First-principles data

With r2SCAN, we obtain for K<sub>2</sub>TeBr<sub>2</sub>F<sub>4</sub> (I4/mmm, #139) a cell volume of 449.6 Å³ and a number of atoms in the cell of 18.
With r2SCAN, we obtain for HfZrN<sub>2</sub> (P4/nmm, #129) a cell volume of 94.60 Å³ and a number of formula units Z of 2.